DFT results

compound	symmetry	functional	remark	result
monoclinic Ta3MoAs4	C2	r2SCAN	-	cell volume V 272.8 Å³; number of formula units Z 2; volume per atom 17.05 Å³
hcp vanadium metal	-	PBEsol	-	cell volume V (2 atoms) 26.84 Å³
monoclinic Ga2RuO5	P2/m	r2SCAN	-	cell volume V (64 atoms) 672.0 Å³
trigonal Sn3Ge5Si4	P3m1	PET-MAD-S 1.6 (machine-learned potential)	-	cell volume V 298.0 Å³; number of formula units Z 1
triclinic Mg4SiGe3N8	P1	PBEsol	-	cell volume V 183.9 Å³; number of atoms in the cell 16; volume per atom 11.50 Å³
orthorhombic AgSb	Pmma	PET-OMAD-S (machine-learned potential)	-	cell volume V (Z = 4) 175.1 Å³
cubic In4CN3	Pm-3m	PET-MAD-S 1.6 (machine-learned potential)	-	cell volume V (8 atoms) 103.0 Å³
orthorhombic TaNb5W4Mo4	Amm2	HSE06	-	cell volume V (28 atoms) 460.2 Å³; volume per atom 16.44 Å³
rhombohedral La2PuB6C3	R-3m	SOGGA	not the ground state	cell volume V (hexagonal axes, 36 atoms) 432.4 Å³
cubic AcGaO3	Pm-3m	r²SCAN+rVV10	-	cell volume V (5 atoms) 60.80 Å³; volume per atom 12.16 Å³
cubic CsTlI3	Pm-3m	LDA	-	cell volume V (5 atoms) 217.1 Å³
tetragonal YFe2P2	I4/mmm	PET-OMat-S (machine-learned potential)	-	cell volume V (10 atoms) 139.0 Å³
cubic disilicon carbide (Si2C)	Fd-3m	r2SCAN	-	cell volume V (Z = 16) 529.9 Å³
orthorhombic Ba5Se3STe	Imm2	r2SCAN	-	cell volume V 748.3 Å³; number of atoms in the cell 20
orthorhombic K3BiSe4	Cmmm	HSEsol	-	cell volume V 484.3 Å³; number of atoms in the cell 16; volume per atom 30.27 Å³
tetragonal ordered YTe0.5Se1.5	P-4m2	optPBE-vdW	-	cell volume V (6 atoms) 150.5 Å³
rhombohedral Sc2InAl2N5	R-3m	PBE	-	cell volume V (hexagonal axes) 317.9 Å³; number of atoms in the cell 30
HgInO2	R-3m	r2SCAN	-	cell volume V (hexagonal axes, Z = 3) 190.8 Å³
tetragonal Sc3Au4	I4/mmm	HSE06	-	cell volume V 272.8 Å³; number of atoms in the cell 14
tetragonal Fr2NaBiH2F4	I4/mmm	r2SCAN	-	cell volume V 398.4 Å³; number of formula units Z 2; volume per atom 19.92 Å³
tetragonal La2TaVO8	I-4m2	PET-OMAD-S (machine-learned potential)	-	cell volume V 387.5 Å³; number of atoms in the cell 24; volume per atom 16.15 Å³
orthorhombic AuPd3	Pmm2	EAM (force field)	-	cell volume V (4 atoms) 61.40 Å³; volume per atom 15.35 Å³
cubic Zr3Pd4Cd	Im-3m	r2SCAN	-	cell volume V 290.9 Å³; number of formula units Z 2
tetragonal Sc3CoPt2	P4/mmm	LDA	-	cell volume V 95.55 Å³; number of atoms in the cell 6
orthorhombic SrCa5Mg6	Cmmm	r2SCAN	-	cell volume V 774.2 Å³; number of formula units Z 2; volume per atom 32.26 Å³
trigonal Hf2W3CN4	P3m1	r2SCAN	-	cell volume V (Z = 1) 108.3 Å³
trigonal Cd4BeZnSe2Te4	P3m1	PET-OMAD-S (machine-learned potential)	-	cell volume V 350.1 Å³; number of formula units Z 1
trigonal ordered Cd0.5Zn0.5S	P3m1	PET-OMAD-S (machine-learned potential)	-	cell volume V 262.9 Å³; number of atoms in the cell 12
AuGeP2	I-42d	WC	-	cell volume V (Z = 4) 332.0 Å³
cubic caesium hexachlorogermanate (Cs2GeCl6)	Fm-3m	PET-OMat-S (machine-learned potential)	-	cell volume V 1189 Å³; number of formula units Z 4
CuIn2SbO6	R3	r2SCAN	-	cell volume V (hexagonal axes) 376.2 Å³; number of atoms in the cell 30
CsTaS3	Cmc21	r²SCAN+rVV10	-	cell volume V (Z = 4) 551.6 Å³; volume per atom 27.58 Å³